La2AgP2O [#12] (T/K = 600) was studied in DFT-r2SCAN, where its cubic forces at classical thermal displacements percent of harmonic equals 25, its four phonon percent of heat carrying phonons scattering equals 13 and its tunnelling percent of conductivity equals 15. Within DFT (LDA), a free-standing 2D crystal of HfZrTaS6 (biaxial in-plane strain ε = +2.4%) is found to have a density of states within about 0.2 eV of the Fermi level of 0.434 states/eV per atom. Within DFT-HSE06, Ba3Fe2O7 [#139] is found to have a sizes of the largest moments within atomic spheres (Fe) of 3.56 μB. Y2RuPt3Ge4 [#115] was studied in DFT-r2SCAN, where its volume equals 18.1 Å³/atom. Within DFT-r2SCAN, CuAu3 [#221] is found to have a vibrational free energy (50 K) of 16 meV/atom, a vibrational free energy (100 K) of 8 meV/atom, a vibrational free energy (200 K) of -23 meV/atom, a vibrational free energy (298 K) of -66 meV/atom, a vibrational free energy (600 K) of -242 meV/atom and a vibrational free energy (1000 K) of -537 meV/atom. Within DFT-r2SCAN, La2Fe3Al9 [C2/c] is found to have an energy of formation of -0.29 eV/atom. Within r2SCAN and r2SCAN+rVV10, Sr3Al2As4 [#15] is found to have a highest polar longitudinal frequency of 351 cm-1. Ba2Cu3O5 [Immm] was studied in DFT-r2SCAN (remark: metallic, and in good metals electrons carry most of the heat), where its bulk over shear modulus equals 2.23, its longitudinal sound speed equals 5.22 km/s, its transverse sound speed equals 2.77 km/s, its mean sound speed equals 3.09 km/s, its Debye temperature equals 384 K and its minimum lattice thermal conductivity equals 1.0 W/(m K). LaAlSi2 [#62] was studied in DFT-r2SCAN, where its mean Bader basin volume (La) equals 22.4 Å³, its mean Bader basin volume (Al) equals 9.9 Å³ and its mean Bader basin volume (Si) equals 24.6 Å³. Ca3YMn3O3(BO3)4 [#6] was studied in r2SCAN+U, where its net moment equals 0.46 μB/atom. Within r2SCAN+U, LaNiO2(O2) [#2] is found to have a volume of 12.9 Å³/atom. Within r2SCAN+rVV10, KTl2BSe3 [#11] is found to have a hole mass (at 11° from [10−1]) of 0.28 m_e, a hole mass (along b) of 0.65 m_e and a hole mass (at 23° from [101]) of 3.0 m_e. Within DFT-r2SCAN, LaAu5 [#191] is found to have a states at Fermi level with spin-orbit coupling of 0.40 per eV per atom. Ba4MnSn3O12 [#229] was studied in r2SCAN+U, where its Curie Weiss temperature equals 1.1 K. Within DFT-r2SCAN, RbGa2P5O16 [#7] is found to have a shear modulus of 37.8 GPa, a Young's modulus of 92.3 GPa, a Poisson ratio of 0.22, a density of 3.27 g/cm³, a hydrostatic bulk modulus of 53.8 GPa and a universal anisotropy index of 0.27. SnTeSe4 [C2/m] was studied in r2SCAN with spin–orbit coupling (remark: The undoped crystal's own electrons and holes change the coefficient by 10 μV/K or more up to 10¹⁸ per cm³ at 300 K, up to 10¹⁹ at 600 K and up to 10²⁰ at 900 K, and the second set's often at heavier doping and lower temperature too. Those values, of which some even have their sign reversed, hang on the gap, and on giving electrons and holes the same relaxation time. r2SCAN usually makes a gap too narrow. HSE06 gives these bands a gap of 0.47 eV), where its undoped conductivity over relaxation time (third, 300 K) equals 0.024 ×10¹⁸ per Ω m s, its undoped conductivity over relaxation time (third, 600 K) equals 0.55 ×10¹⁸ per Ω m s and its undoped conductivity over relaxation time (third, 900 K) equals 1.9 ×10¹⁸ per Ω m s. Cs2GeB4S9 [C2] was studied in r2SCAN+rVV10 shifted to the HSE06 gap, where its refractive index at 589 nm (at 4° from c) equals 2.08, its refractive index at 589 nm (along b) equals 2.14 and its refractive index at 589 nm (nearly perpendicular to the bc plane) equals 2.20. Experiment gives FeTiO3 (ilmenite, R-3) an ordered moment of 4 μB (for Fe). FeTiO3 [Cc] was studied in DFT-HSE06, where its sizes of the largest moments within atomic spheres (Fe) equals 3.41 μB. The (001) face of V2W5 [#12] (d_slab = 13.7 Å) was studied in DFT-r2SCAN, where its surface energy equals 3.99 J/m2. In the lab, Rh2FeSn (I4/mmm) shows a = 4.15, c = 6.912 Å (tetragonally distorted Heusler, 293 K). tetragonal Heusler Rh2FeSn was studied in DFT (LDA), where its lattice constant a equals 4.032 Å and its lattice constant c equals 6.980 Å. Within DFT-r2SCAN, BaFe2Se4 [#87] is found to have an energy above hull of 14 meV/atom, a cohesive energy of 4.09 eV/atom and a density of 5.14 g/cm³. Within r2SCAN+rVV10, Mg3BiN [Pm-3m] is found to have a volume of 16.9 Å³/atom. Ba3SrGe2O6 [#164] was studied in DFT-r2SCAN, where its energy of formation equals -2.55 eV/atom. Within DFT-r2SCAN, Ba2ScO4 [#139] is found to have a quadrupole coupling size (Sc) of 5.32 MHz and a highest NQR line (Sc) of 1.14 MHz.